COS (space group R3m) by HSE06+D3 → volume of the conventional unit cell (hexagonal axes) 205.8 Å³, number of formula units Z 3
Nb2MoWB2 (space group Pm) by PET-MAD-S 1.6 (machine-learned potential) → volume of the conventional unit cell 77.18 Å³, number of formula units Z 1, volume per atom 12.86 Å³
Ge₂SSc₆Se₃ (space group C2/m) by r²SCAN → volume of the conventional unit cell 486.0 Å³, number of formula units Z 2
HfN₅Ti₃V (space group R3m) by PBE → volume of the conventional unit cell (hexagonal axes) 295.6 Å³, number of atoms in the cell 30
BGaMgSSe₂Te (space group P1) by r²SCAN → volume of the conventional unit cell 167.9 Å³, number of atoms in the cell 7
BaGa₂Pt₂ (space group P2₁/c) by r²SCAN → volume of the conventional unit cell 458.0 Å³, number of atoms in the cell 20, volume per atom 22.90 Å³
Nb3MoCN2 (space group Imm2) by HSE06 → volume of the conventional unit cell (14 atoms) 162.2 Å³
Ir2InSn (space group P4/mmm) by HSE06 → volume of the conventional unit cell (4 atoms) 66.92 Å³, volume per atom 16.73 Å³